DFT results

DFT (r2SCAN) predicts that tetragonal Ru3Nb4O14 (P4_2/mnm) (remark: the magnetic order is undecided) has a maximum local moment m_max of 0.57 μB, a magnetization of 0.10 T, an absolute DOS spin polarization at EF of 100 % and a magnetic energy difference ΔE = E_other − EFM (lowest-energy other order) of 4 meV per magnetic atom. DFT (r2SCAN) gives hexagonal Nb4InC2As (P-6m2) a density of states at the Fermi level of 0.42 per eV per atom. r2SCAN+rVV10 predicts that monoclinic MnTiS4 (P2/m) has a valence-band density-of-states effective mass of 0.61 m_e, a Nv at 300 K of 1.2e+19 per cm³ and an energy offset ΔE to the next same-spin valence band of 0.01 eV. DFT (r2SCAN) predicts that MgSn(BO3)2 (R-3) (at 600 K) has a κL ∥ a (within one 100 nm grain) of 6.2 W m-1 K-1, a lattice thermal conductivity along the b axis within a single 100 nm grain of 6.2 W m-1 K-1 and a lattice contribution to the thermal conductivity along c within one grain of size 100 nm of 3.9 W m-1 K-1. r2SCAN+rVV10 gives monoclinic BaIn2P2 (P2/m) an effective hole mass along a direction 19° from the a axis of 0.21 m_e, an effective mass of holes in the b direction of 0.72 m_e and a valence-band hole effective mass at an angle of 19° to the reciprocal axis c* of 2.2 m_e. DFT (r2SCAN) gives a neutral Tm vacancy in Tm2Pt (Pnma) (site 4c at 0.01 0.25 0.17, Tm-rich) a defect formation energy (no ionic relaxation) of 2.93 eV and a change in total magnetic moment excluding 4f moments of 0.0 μB. r2SCAN with HSE06 band edges predicts that the O_Bi defect in half-Heusler yttrium palladium bismuthide (in the growth environment that most promotes this defect) has a formation energy (charge -1, Fermi level at VBM) of 4.20 eV. hybrid DFT (HSE06) predicts that tetragonal KAuSe2 (P4/mbm) has a calculated lowest direct bandgap of 1.90 eV, a calculated band gap in the presence of spin-orbit coupling of 1.60 eV and a calculated minimum vertical band gap in the presence of SOC of 1.86 eV.